DFT results

GaMn3Hf2 [R-3m] (pressure: 20 GPa) was studied in PBEsol+DMFT, where its electronic heat capacity coefficient γ equals 17.466 mJ/(mol K²).

Within DFT (r2SCAN), Sr2Ba3Si2N6 [C2/c] is found to have a vibrational entropy (50 K) of 38 J/(mol K), a vibrational entropy (100 K) of 108 J/(mol K), a vibrational entropy (200 K) of 228 J/(mol K), a vibrational entropy (298 K) of 321 J/(mol K), a vibrational entropy (600 K) of 516 J/(mol K) and a vibrational entropy (1000 K) of 675 J/(mol K).

Within PBEsol+DMFT, IrFeCaGe2 [C2] is found to have an electronic heat capacity coefficient γ of 30.345 mJ/(mol K²).

Within DFT (r2SCAN), InRh2Ca [Fm-3m] is found to have an energy above hull of 59 meV/atom, a cohesive energy of 4.32 eV/atom, a states at Fermi level of 0.47 per eV per atom, an unenhanced Sommerfeld coefficient of 4.40 mJ/(mol K²) and a density of 8.49 g/cm³.

Y7Ir3 [P63mc] was studied in DFT (r2SCAN), where its energy above hull equals 27 meV/atom, its cohesive energy equals 5.71 eV/atom, its states at Fermi level equals 0.58 per eV per atom, its unenhanced Sommerfeld coefficient equals 13.7 mJ/(mol K²), its density equals 7.63 g/cm³ and its formation energy with spin-orbit coupling equals -0.670 eV/atom.

Zr3Ir2Au3 [P-62m] was studied in DFT (r2SCAN), where its energy above hull equals 6 meV/atom, its cohesive energy equals 5.96 eV/atom, its states at Fermi level equals 0.51 per eV per atom, its unenhanced Sommerfeld coefficient equals 9.60 mJ/(mol K²), its density equals 13.92 g/cm³ and its formation energy with spin-orbit coupling equals -0.765 eV/atom.

C22H12MnO8 [P-1] was studied in r2SCAN+rVV10, where its isochoric heat capacity (50 K) equals 73 J/(mol K), its isochoric heat capacity (100 K) equals 168 J/(mol K), its isochoric heat capacity (200 K) equals 301 J/(mol K), its isochoric heat capacity (298 K) equals 421 J/(mol K), its isochoric heat capacity (600 K) equals 697 J/(mol K) and its isochoric heat capacity (1000 K) equals 869 J/(mol K).

RhOs7Si8 [R3] was studied in r2SCAN, quasi-harmonic to first order, at constant pressure, with the electrons' part, if any, where its heat capacity at constant pressure at 300 K by r2SCAN equals 354 J/(mol K).

Bi2Zr3HfAs2 [P3m1] was studied in DFT (r2SCAN), where its energy above hull equals 0.0 meV/atom, its cohesive energy equals 5.13 eV/atom, its states at Fermi level equals 0.27 per eV per atom, its unenhanced Sommerfeld coefficient equals 5.04 mJ/(mol K²), its density equals 9.23 g/cm³ and its formation energy with spin-orbit coupling equals -0.898 eV/atom.

Pd2Fe2Ti3As4 [Pm] was studied in DFT (r2SCAN), where its energy above hull equals 26 meV/atom, its cohesive energy equals 4.57 eV/atom, its states at Fermi level equals 0.23 per eV per atom, its unenhanced Sommerfeld coefficient equals 5.9 mJ/(mol K²) and its density equals 7.24 g/cm³.

Within PBEsol+DMFT, VPt [P4/mmm] is found to have an electronic heat capacity coefficient γ of 4.638 mJ/(mol K²).

Within DFT (r2SCAN), Sc4SiN3 [P63/mmc] is found to have an energy above hull of 70 meV/atom, a cohesive energy of 6.18 eV/atom, a states at Fermi level of 0.14 per eV per atom, an unenhanced Sommerfeld coefficient of 2.64 mJ/(mol K²) and a density of 3.93 g/cm³.